* LaTaNbRu2 (I-4m2): DFT-r2SCAN interband ε2 (0.5 eV) 50, interband ε2 (0.75 eV) 33, interband ε2 (1 eV) 28, interband ε2 (1.25 eV) 22, interband ε2 (1.5 eV) 25, interband ε2 (2 eV) 22
* TiNb2Rh (P4mm): DFT-r2SCAN states at the Fermi level 0.65 per eV per atom
* Sr3(AsO4)2 (R-3m), (11-20) surface: DFT-r2SCAN surface energy 0.78 J/m2
* amorphous Hf75Sr25 oxynitride with 18% N: r²SCAN with HSE06's shift (remark: a learned potential made the glass) calculated Tauc gap 3.856 eV, refractive index at 633 nm 2.109